Simulation summary

tetragonal NiFeTeO$_6$ in P4$_2$nm by r2SCAN+U shifted to the HSE06 gap → zero-frequency electronic refractive index 2.94, optical dielectric constant 8.62, optical birefringence (λ → ∞) 0.394, Δn(589 nm) 0.521, direct absorption onset at α = 1 μm⁻¹ 1.50 eV
orthorhombic niobium(IV) diphosphate in Pca2$_1$ by r2SCAN shifted to the HSE06 gap → zero-frequency electronic refractive index 1.81, optical dielectric constant 3.27, n at 589 nm 1.97, optical birefringence (λ → ∞) 0.058, Δn(589 nm) 0.593, direct absorption onset at α = 1 μm⁻¹ 1.87 eV
trigonal Na$_3$RuO$_5$ in P3$_1$21 by r2SCAN shifted to the HSE06 gap → zero-frequency electronic refractive index 2.20, optical dielectric constant 4.82, n at 589 nm 3.51, optical birefringence (λ → ∞) 0.099, Δn(589 nm) 1.489, direct absorption onset at α = 1 μm⁻¹ 2.09 eV
triclinic C$_{14}$H$_{32}$Cl$_8$Fe$_2$N$_4$O$_6$ in P-1 by r2SCAN+rVV10 shifted to the HSE06 gap → zero-frequency electronic refractive index 1.68, optical dielectric constant 2.83, n at 589 nm 1.72, optical birefringence (λ → ∞) 0.026, Δn(589 nm) 0.031, ν$_d$ 26
monoclinic Eu$_2$GeS$_4$ in P2$_1$/m by r2SCAN shifted to the HSE06 gap → zero-frequency electronic refractive index 2.36, optical dielectric constant 5.55, n at 589 nm 2.69, optical birefringence (λ → ∞) 0.159, Δn(589 nm) 0.313, direct absorption onset at α = 1 μm⁻¹ 1.99 eV
orthorhombic KTl$_2$PO$_4$ in Pmn2$_1$ by r2SCAN+rVV10 shifted to the HSE06 gap → zero-frequency electronic refractive index 1.98, optical dielectric constant 3.93, n at 589 nm 2.07, optical birefringence (λ → ∞) 0.073, Δn(589 nm) 0.098, direct absorption onset at α = 1 μm⁻¹ 3.04 eV
monoclinic Ir(SH)S in P2$_1$/m by r2SCAN+rVV10 shifted to the HSE06 gap → zero-frequency electronic refractive index 2.76, optical dielectric constant 7.64, n at 589 nm 3.01, optical birefringence (λ → ∞) 0.265, Δn(589 nm) 0.312, direct absorption onset at α = 1 μm⁻¹ 2.56 eV
Ca2V2O7 in P-1 by r2SCAN shifted to the HSE06 gap → zero-frequency electronic refractive index 1.99, optical dielectric constant 3.98, n at 589 nm 2.05, optical birefringence (λ → ∞) 0.089, Δn(589 nm) 0.099, ν$_d$ 27
rhombohedral K$_2$LiSnF$_6$ in R-3m by r2SCAN shifted to the HSE06 gap → zero-frequency electronic refractive index 1.49, optical dielectric constant 2.23, n at 589 nm 1.52, optical birefringence (λ → ∞) 0.004, Δn(589 nm) 0.000, ν$_d$ 29
rhombohedral ordered Sn$_{0.125}$Ge$_{0.875}$Te in R3m by r2SCAN+rVV10 shifted to the HSE06 gap → zero-frequency electronic refractive index 5.82, optical dielectric constant 33.8, n at 589 nm 5.59, optical birefringence (λ → ∞) 0.471, Δn(589 nm) 0.696, direct absorption onset at α = 1 μm⁻¹ 0.81 eV
tetragonal Cs$_2$CuBr$_7$ in I4/mmm by r2SCAN+rVV10 shifted to the HSE06 gap → zero-frequency electronic refractive index 2.75, optical dielectric constant 7.57, optical birefringence (λ → ∞) 0.371, Δn(589 nm) 2.018, direct absorption onset at α = 1 μm⁻¹ 1.17 eV
monoclinic potassium iron(III) diphosphate in P2$_1$/c by r2SCAN+U shifted to the HSE06 gap → zero-frequency electronic refractive index 1.67, optical dielectric constant 2.78, n at 589 nm 1.70, optical birefringence (λ → ∞) 0.031, Δn(589 nm) 0.039, ν$_d$ 28
A-site-ordered spinel LiInCr$_4$S$_8$ by r2SCAN shifted to the HSE06 gap → zero-frequency electronic refractive index 2.75, optical dielectric constant 7.59, n at 589 nm 3.24, direct absorption onset at α = 1 μm⁻¹ 2.04 eV, computed energy difference ΔE (absorption onset minus band gap) 0.38 eV, direct absorption onset at α = 10 μm⁻¹ 2.39 eV
triclinic AuSb$_2$Xe$_2$F$_{12}$ in P-1 by r2SCAN+rVV10 shifted to the HSE06 gap → zero-frequency electronic refractive index 1.65, optical dielectric constant 2.73, n at 589 nm 1.74, optical birefringence (λ → ∞) 0.265, Δn(589 nm) 0.343, direct absorption onset at α = 1 μm⁻¹ 2.16 eV
cubic MnCr$_2$Se$_4$ in Fd-3m by r2SCAN shifted to the HSE06 gap → zero-frequency electronic refractive index 2.99, optical dielectric constant 8.95, n at 589 nm 3.85, direct absorption onset at α = 1 μm⁻¹ 1.94 eV, computed energy difference ΔE (absorption onset minus band gap) 0.88 eV, direct absorption onset at α = 10 μm⁻¹ 2.11 eV
α-lithium aluminium oxide by r2SCAN shifted to the HSE06 gap → zero-frequency electronic refractive index 1.67, optical dielectric constant 2.80, n at 589 nm 1.68, optical birefringence (λ → ∞) 0.020, Δn(589 nm) 0.020, ν$_d$ 89 [experiment: LiAlO2 (orthorhombic, Pna21): refractive index = 1.615 (at 589 nm, greatest principal value)]